Calculations on FeNbVO6 (P1) with vdW-DF-C09 (remark: another spin order may be lower) yield a net magnetic moment of 4.00 μB/formula unit.

With r²SCAN, we obtain for Pr2Ni (C2/m) (remark: 4f moments left out) a net magnetic moment per f.u. of 0.00 Bohr magnetons.

Calculations on CoNiIn2 (P4/mmm) with GGA-PBEsol (remark: another spin order may be lower) yield a total magnetic moment per formula unit of 0.72 μB.

With r²SCAN, we obtain for SrCo2Al9 (P6/mmm) a net magnetic moment of 0.00 μB/formula unit.